Calculations on Ru4ZnSi3 (Im-3m) with r2SCAN meta-GGA yield a mean atomic volume of 13 Å^3/atom. With r2SCAN meta-GGA, we obtain for Cu3AsS2 (Imm2) a mean atomic volume of 17 Å^3/atom. With r2SCAN meta-GGA, we obtain for Co5FeSc2B2 (P4/mbm) a mean atomic volume of 11 Å^3/atom. With r2SCAN meta-GGA, we obtain for Y2Pd4In3 (Cmce) a mean atomic volume of 20 Å^3/atom. Calculations on Nb2ZrGe6 (C222) with r2SCAN meta-GGA yield a mean atomic volume of 17 Å^3/atom. Calculations on Nb2IrSi2 (C2/m) with r2SCAN meta-GGA yield a mean atomic volume of 15 Å^3/atom. Calculations on CrHfF6 (I4/mmm) (spins alternating (001) planes) with r2SCAN meta-GGA yield a mean atomic volume of 17 Å^3/atom. Calculations on CdAg2GeTe2Se2 (C2) with optPBE-vdW yield a mean atomic volume of 30 Å^3/atom. With r2SCAN+D3(BJ), we obtain for C12H24N2Te2 (P-1) a mean atomic volume of 10 Å^3/atom. Calculations on Be6Zn4Ge3Si7N20 (Pm) with HSE06 hybrid DFT yield a mean atomic volume of 9 Å^3/atom. Calculations on MnCuTe4 (P2/m) with r2SCAN+rVV10 yield a mean atomic volume of 26 Å^3/atom. With r2SCAN meta-GGA, we obtain for Zn7S3SeTe3 (R3m) a mean atomic volume of 20 Å^3/atom. Calculations on Al2Mo3Si4 (C2) with r2SCAN meta-GGA yield a mean atomic volume of 14 Å^3/atom. With r2SCAN meta-GGA, we obtain for W3Nb4 (R-3m) a mean atomic volume of 17 Å^3/atom. With r2SCAN meta-GGA, we obtain for Cu4YP2 (P4_2/mnm) a mean atomic volume of 14 Å^3/atom. Calculations on FeCr3Mo2 (R-3m) (at a pressure of 8 GPa) with DFT (PBEsol) yield a mean atomic volume of 12 Å^3/atom.